First-principles data

tetragonal HgBiBaKO6 in I-4m2 by r²SCAN -> cell volume V (Z = 2) 308.6 Å³
orthorhombic InBa3As3 in Cmce by r2SCAN+rVV10 -> cell volume V 1916 Å³, number of atoms in the cell 56
hexagonal ordered Ta0.5Nb0.5P in P-6 by PBEsol -> unit cell volume 210.5 Å³, number of atoms in the cell 12
rhombohedral ZnNa4P2 in R-3m by MACE-MPA-0 (machine-learned potential) -> unit cell volume (hexagonal axes) 524.6 Å³, number of formula units Z 3